r2SCAN+rVV10 shifted to the HSE06 gap run on InS in R-3m finished: n(0) = 2.55, ion-clamped dielectric constant = 6.52, real part of the complex refractive index at 589 nm = 2.76, long-wavelength birefringence = 0.152, 589 nm birefringence = 0.240, photon energy hν at the 1 per micron onset of direct absorption = 1.68 eV
r2SCAN run on hexagonal Ca3CuGa3Si2 in P-62m finished: plasma energy ħω_p = 3.23 eV, RMS Fermi velocity = 6.60 ×10⁵ m/s, figure of merit ρ_0λ = 32.0 ×10⁻¹⁶ Ω m², ħω_p,min = 3.13 eV, largest principal plasma frequency = 3.43 eV, ρλ product along the best axis = 26.1 ×10⁻¹⁶ Ω m²